DFT results

tetragonal Al$_2$MnTi (P4/mmm, No. 123) by DFT (r2SCAN) => formation energy per atom -0.4 eV/atom
orthorhombic RuPbO$_3$ (Pnma, No. 62), at 4 GPa by PBEsol+DMFT => largest paramagnetic-state d-shell local moment at long times 0.807 Bohr magnetons, largest instantaneous d-shell magnetic moment 1.673 Bohr magnetons, m*/m$_{band}$ 1.862
MnO2 (Pa-3) by r²SCAN+U => computed band gap 1.1 eV; vs experiment: MnO2 (β): band gap 0.26 eV (thermal gap from intrinsic conduction, intrinsic conductivity vs temperature)
orthorhombic NiTa$_3$B$_3$ (Cmcm, No. 63) by DFT (r2SCAN) => CIELAB lightness L* 75, CIE 1976 a* coordinate 1, CIE 1976 b* coordinate 0.00, C* value in CIELAB color space 1
monoclinic ordered Sc$_3$AsSe$_{1.5}$S$_{0.5}$ (C2/m, No. 12) by DFT (r2SCAN) => D(E$_F$) 0.42 per eV per atom
monoclinic ZnRhLa (C2/m, No. 12) by DFT (r2SCAN) => electric field gradient V$_{zz}$ at La 3.80 ×10²¹ V/m², electric field gradient asymmetry η at the lanthanum nucleus 0.39, magnitude of C$_Q$(La) 18.9 MHz, highest nuclear quadrupole resonance frequency of lanthanum 3.99 MHz, electric field gradient V$_{zz}$ at Rh 12.0 ×10²¹ V/m², electric field gradient asymmetry η at the rhodium nucleus 0.88
tetragonal Os$_5$Ti$_3$Ge$_2$ (1 2 0) (I4/m, No. 87) by DFT (r2SCAN) => WF 4.6 eV
monoclinic InLiKCl$_3$ (P2$_1$/m, No. 11) by r²SCAN+rVV10 => electron density-of-states effective mass 4.4 m_e, effective conduction band density of states (300 K) 2.3e+20 cm⁻³, energy difference between the first and second conduction bands 0.00 eV, effective hole mass 6.1 m_e, DOS effective mass m*$_{DOS}$ (holes) 9.6 m_e, N$_v$ at room temperature 7.4e+20 cm⁻³
Al2TeS2 (I41md) by r²SCAN, from the elastic constants => compressional wave speed in the polycrystal 4.42 km/s, transverse elastic wave velocity v$_t$ of the polycrystalline material 2.69 km/s, Debye characteristic temperature from elastic data 299 K
rhombohedral HfAl$_2$MgO$_6$ (R3, No. 146), on the lattice of MgSc2HfO6 by hybrid DFT (HSE06) => computed band gap 5.7 eV
monoclinic SnHfTl$_2$Te$_4$ (P2/m, No. 10) by r²SCAN+rVV10 => Fermi-level DOS including spin-orbit effects 0.02 per eV per atom
hexagonal WZr$_2$N$_4$ (P6$_3$/mmc, No. 194) by DFT (r2SCAN) => formation energy per atom -1.3 eV/atom
VIr$_3$/6H-SiC(000-1) interface by DFT (r2SCAN) => interfacial energy 1.13 J/m2
Pt2AgAuGa4 (Pm), +2% biaxial strain in the (010) plane, other dimensions held by HISS+SOC => DOS near E$_F$ (about ±0.2 eV) 0.209 states/eV per atom
monoclinic Pb$_2$Ag$_2$Se$_3$ (C2/m, No. 12) by PET-OMat-S (machine-learned potential) => lowest zone-center optical phonon frequency (negative if imaginary) 23.51 cm-1
orthorhombic OsRu$_2$Zr$_3$B$_3$ (1 2 0) (Amm2, No. 38) by DFT (r2SCAN) => E$_{surf}$ 2.9 J/m2